First-principles data

| Crystal | Symmetry | Theory | Resistivity times mean free path along worst axis [×10⁻¹⁶ Ω m²] |
|---|---|---|---|
| NbV₂W₃ | C2/m | r2SCAN | 10.1 |